Calculated properties

compound & space group & theory & result \\
\hline
MgPb2Sn2Se5 & R3m & DFT-r2SCAN & volume of the conventional unit cell (hexagonal axes, Z = 3) 806.4 Å³ \\
HoAu3 & Pmmn & optB88-vdW & volume of the conventional unit cell (8 atoms) 159.3 Å³; volume per atom 19.91 Å³ \\
K2SBr3I3 & R3m & PET-OMat-S (machine-learned potential) & volume of the conventional unit cell (hexagonal axes, Z = 3) 999.3 Å³ \\
InV2O6 & P-1 & r2SCAN+U & volume of the conventional unit cell (Z = 2) 206.1 Å³ \\
Ti2ZnAl & P4/mmm & DFT-r2SCAN & volume of the conventional unit cell 63.28 Å³; number of atoms in the cell 4 \\
Na2ZnS2 & Ibam & DFT-r2SCAN & volume of the conventional unit cell 417.0 Å³; number of formula units Z 4 \\
Sn4PbHgSe6 & C2/m & TPSS & volume of the conventional unit cell 655.3 Å³; number of atoms in the cell 24; volume per atom 27.30 Å³ \\
La6Pt4CuAuIn6 & P-62m & PET-MAD-S 1.6 (machine-learned potential) & volume of the conventional unit cell (Z = 1) 432.1 Å³; volume per atom 24.01 Å³ \\